First-principles data

- LuMg2 [Fd-3m]: r2SCAN meta-GGA magnetic moment 0.00 μB per formula unit
- K8Sr8BiV7O32 [P1, triclinic]: r2SCAN meta-GGA net moment per formula unit 0.00 μB
- VS [Imm2, orthorhombic]: r2SCAN meta-GGA magnetic moment 3.0 μB per formula unit
- L12 Fe3Pt [Pm-3m, cubic]: HSE06 hybrid DFT magnetic moment 9.81 μB per formula unit